Calculated properties

According to OFR2, Pt₇Ni₄ [P1̄, #2] (+2% biaxial strain in the (010) plane) has a magnetization M of 0.48 μB/atom.